Calculated properties

AlSb(110) (F-43m) contacted by YZn(110) (Pm-3m) by r2SCAN+rVV10 with HSE06 band edges (remark: this method failed a lab check: a barrier's change between two metals on one substrate) => φBn 0.83 eV, φBp 0.72 eV
K3Bi2PaO9 (P-3m1, No. 164) by r2SCAN => splitting of the top two valence bands 0.00 eV
K5SnSb3 (P21/c) by r2SCAN+rVV10 => electron effective mass for density of states calculations 3.6 m_e, effective density of states in the conduction band at room temperature 1.7e+20 cm^-3, energy separation to the next conduction band 0.00 eV, hole effective mass 0.93 m_e, effective hole mass for density of states calculations 1.3 m_e, effective DOS Nv (T = 300 K) 3.5e+19 cm^-3
NaErCl4 (P2/c) by HSE06 (remark: 4f levels left out) => theoretical minimum direct band gap 6.35 eV